At the r2SCAN with HSE06 band edges level, Co on Zn's site in ZnInGaO4 (space group R3m) shows a transition level above valence band (+2/+1) of 0.79 eV, a transition level below conduction band (+2/+1) of 2.22 eV, a transition level above valence band (+1/0) of 1.98 eV and a transition level below conduction band (+1/0) of 1.03 eV.

At the r2SCAN with HSE06 band edges level, an oxygen self-interstitial in Li2 O13 Ti6 (space group C2/m, no. 12) shows a transition level above valence band (+1/0) of 1.59 eV, a transition level below conduction band (+1/0) of 3.04 eV, a transition level above valence band (0/-2) of 2.44 eV and a transition level below conduction band (0/-2) of 2.19 eV.

According to HSE06, antisite iridium on the vanadium sublattice in Ir1 O9 V3 (space group C2/c, no. 15) (4e site (0, 0.47, 0.25)) (remark: further charges may be stable) has a transition level above valence band (0/-1) of 1.16 eV and a transition level below conduction band (0/-1) of 0.51 eV.

According to r2SCAN with HSE06 band edges, vanadium replacing aluminum in Ag2 Al2 S3 Se1 (space group C2, no. 5) has a transition level above valence band (+2/+1) of 0.18 eV, a transition level below conduction band (+2/+1) of 2.73 eV, a transition level above valence band (+1/0) of 0.89 eV, a transition level below conduction band (+1/0) of 2.03 eV, a transition level above valence band (0/-1) of 2.58 eV and a transition level below conduction band (0/-1) of 0.34 eV.

At the HSE06 level, a strontium self-interstitial in Bi2 Mg2 Sr1 (space group P-3m1, no. 164) (remark: further charges may be stable) shows a transition level above valence band (+2/+1) of 1.11 eV, a transition level below conduction band (+2/+1) of 0.02 eV, a transition level above valence band (+1/0) of 1.13 eV and a transition level below conduction band (+1/0) of 0.00 eV.

At the DD-RSH-CAM level, interstitial H in HfZrO4 (space group Cmmm) (remark: further charges may be stable) shows a transition level above valence band (+1/-1) of 4.96 eV and a transition level below conduction band (+1/-1) of 1.49 eV.

According to r2SCAN+rVV10 with HSE06 band edges, carbon replacing selenium in 2H-WSe2 (remark: further charges may be stable) has a transition level above valence band (0/-1) of 0.80 eV and a transition level below conduction band (0/-1) of 0.70 eV.

According to DD-RSH-CAM, C on Zr's site in monoclinic ZrO2 (space group P21/c) has a transition level above valence band (-2/-3) of 5.54 eV and a transition level below conduction band (-2/-3) of 0.73 eV.

According to HSE06, cadmium replacing silver in Ag3 Cu3 P2 S8 (space group P1, no. 1) (1a site at (0.01, 0.47, 0.74)) has a transition level above valence band (+1/-1) of 2.02 eV and a transition level below conduction band (+1/-1) of 0.31 eV.

At the DD-RSH-CAM level, Li vacancy in Li2In2SiSe6 (space group Cc) (site 4a at 0 0.1 0) (remark: further charges may be stable) shows a transition level above valence band (0/-1) of 0.71 eV and a transition level below conduction band (0/-1) of 2.29 eV.

According to HSE06, Se vacancy in ZnAlPSe (space group R3m) (remark: further charges may be stable) has a transition level above valence band (+2/0) of 1.21 eV, a transition level below conduction band (+2/0) of 1.70 eV, a transition level above valence band (0/-2) of 2.40 eV and a transition level below conduction band (0/-2) of 0.51 eV.

At the HSE06 level, tin replacing antimony in Ga1 Pt2 Sb1 Zr2 (space group I-42d, no. 122) shows a transition level above valence band (0/-1) of 0.04 eV and a transition level below conduction band (0/-1) of 1.36 eV.